First-principles data

ZrCu4In (space group #216)
functional: r2SCAN
E_hull: 27 meV atom⁻¹
energy of cohesion: 4.10 eV/atom
total density of states (TDOS) at EF: 0.53 per eV per atom
bare Sommerfeld coefficient: 7.50 mJ/(mol K²)
mass density: 8.76 g/cm^3

Y4Ni2Ag (space group #9)
functional: r2SCAN
E_hull: 82 meV atom⁻¹
energy of cohesion: 4.33 eV/atom
total density of states (TDOS) at EF: 0.91 per eV per atom
bare Sommerfeld coefficient: 14.98 mJ/(mol K²)
mass density: 5.92 g/cm^3

WCo5 (space group #6)
functional: PBEsol+DMFT
electronic specific-heat coefficient γ: 49.950 mJ/(mol K²)

WRu3Al2 (space group #123), under biaxial strain of +2% in the (100) plane, other dimensions fixed
functional: PBEsol+DMFT
electronic specific-heat coefficient γ: 8.232 mJ/(mol K²)